Crystal; Space group; Case; Functional; Remark; Result
MgMnZn; P4/nmm; -; r2SCAN+rVV10; -; volume 14.5 Å³/atom
lead(IV) sulfide (PbS2); R-3m, No. 166; -; r2SCAN+rVV10; -; bulk modulus 34 GPa
elpasolite Rb2KGaF6; Fm-3m; -; r²SCAN; -; "shear modulus 19.2 GPa; Young's modulus 50.1 GPa; Poisson ratio 0.31; density 3.85 g/cm³; hydrostatic bulk modulus 43.4 GPa; universal anisotropy index 1.8"
bismuth oxyiodate (BiO(IO3)); Pca21, No. 29; -; r²SCAN; signs depend on the cell's orientation; "second-harmonic coefficient (d31) -11.4 pm/V; second-harmonic coefficient (d33) -10.7 pm/V; second-harmonic coefficient (d32) 2.45 pm/V"
rutile-type tantalum dioxide; -; -; r2SCAN, for the best-conducting or the mean polarisation; -; energy of the lowest plasmon for the best-conducting or the mean polarisation 3.44 eV
AuCrGeS3; Cmcm, No. 63; -; r²SCAN; -; "electrons per atom (filled shells, Au 5d) 9.5; band centre from the valence band top (filled shells, Au 5d) -4.05 eV; electrons per atom (filled shells, Cr 3d) 4.7; band centre from the valence band top (filled shells, Cr 3d) -2.59 eV; electrons per atom (filled shells, Ge 4s) 1.8; band centre from the valence band top (filled shells, Ge 4s) -7.09 eV"
Ti3CuAl2C; Fd-3m; -; r²SCAN; -; "field gradient Vzz (C) -0.47 ×10²¹ V/m²; field gradient's asymmetry (C) 0.00"
ErPN2; P21/m, No. 11; -; r²SCAN; -; "electron mass (along b) 0.12 m_e; electron mass (at 11° from a) 0.95 m_e; electron mass (at 11° from the normal to the ab plane) 2.9 m_e"
CeIr2B2C; I4/mmm; -; r²SCAN; -; "reflectance (450 nm) 49 %; reflectance (550 nm) 52 %; reflectance (633 nm) 54 %; reflectance (650 nm) 54 %"
copper oxychloride (Cu2(OH)3Cl); P21/m, No. 11; -; r2SCAN+U+rVV10; -; "largest spin moment within a sphere 0.74 μB; best other order less best altermagnet -3.3 meV per magnetic atom"
Co2Al5; P63/mmc, No. 194; biaxial ε∥ = +0.8%, (11-20) plane; GGA-PBEsol; -; "density of states within about 0.4 eV of the Fermi level 0.287 states/eV per atom; energy relative to the unstrained cell 1.442 meV/atom; mean in-plane stress, positive in tension 2.134 GPa"
Cs2RbV3F12; P-1, No. 2; T = 300 K; r2SCAN+U; -; "lattice thermal conductivity (a) 0.64 W/(m K); lattice thermal conductivity (b) 0.97 W/(m K); lattice thermal conductivity (c) 0.97 W/(m K)"
film of cubic Ba3SnO(110) on tetragonal ZnSnP2(110); -; -; r2SCAN+rVV10 with HSE06 band edges; this method failed a lab check: a barrier's change between two metals on one substrate; "electron barrier 0.59 eV; hole barrier 1.13 eV"
RuPt2; I4/mmm, No. 139; -; GGA-PBEsol; -; "resistivity from phonons at 300 K (in the basal plane) 8.630 μΩ cm; resistivity from phonons at 300 K (along c) 12.80 μΩ cm; electron-phonon coupling constant λ 0.438; electrons' mean free path at 300 K 5.430 nm"
InGaTe3; P21/c, No. 14; -; r2SCAN+rVV10; -; "energy above hull 37 meV/atom; cohesive energy 3.00 eV/atom; density 5.61 g/cm³; formation energy with spin-orbit coupling -0.359 eV/atom"
ScSbV2O8; P2, No. 3; -; GGA-PBEsol; doubtful; hole mass (harmonic mean over directions) 1.644 m_e
K2NiF4-type Ba2ZrS4; -; -; r2SCAN + SOC; The undoped crystal's own electrons and holes change the coefficient by 10 μV/K or more up to 10¹⁹ per cm³ at 900 K, and the second set's often at heavier doping and lower temperature too. Those values, of which some even have their sign reversed, hang on the gap, and on giving electrons and holes the same relaxation time. r2SCAN usually makes a gap too narrow. HSE06 gives these bands a gap of 1.35 eV; "undoped Seebeck coefficient with scattering by density of states (600 K) -785 μV/K; undoped Seebeck coefficient with scattering by density of states (900 K) -542 μV/K"
HfZr3Zn2; P4/mmm, No. 123; -; r²SCAN; -; "reflectance (450 nm) 50 %; reflectance (550 nm) 54 %; reflectance (633 nm) 59 %; reflectance (650 nm) 59 %"
NpH2F4; P2/m; -; r2SCAN+rVV10; -; "electron mass (along b) 3.9 m_e; electron mass (along a) 17 m_e"
TiMoSb4; Cm; -; r²SCAN; -; volume 22.0 Å³/atom
Mg6IrRh2Cu3; C2/m, No. 12; -; GGA-PBEsol; -; lowest optical phonon at the zone centre (negative if imaginary) 47.83 cm⁻¹
Be4SnS4; P3m1, No. 156; -; r2SCAN+rVV10; -; net magnetic moment 0.00 μB/atom
Y2ScTe4; C2/m, No. 12; -; r2SCAN+rVV10; -; states at Fermi level with spin-orbit coupling 0.24 per eV per atom
KZr(HPO4)(PO4); P2/c, No. 13; fluorine-on-oxygen substitution, 4g site at (0.25, 0.29, 0.21), under growth conditions most favorable to the defect; r2SCAN with HSE06 band edges; -; formation energy with Fermi level in mid gap 0.51 eV